Simulation summary

| Crystal | Symmetry | System | Functional | Theoretical minimum direct band gap [eV] |
|---|---|---|---|---|
| BaSr$_{3}$O$_{4}$ | Pm-3m | - | HISS | 4.566 |
| BaCuBiSe$_{3}$ | P2$_{1}$/m | (010)-oriented surface, film thickness 8.3 Å | PBEsol | 1.165 |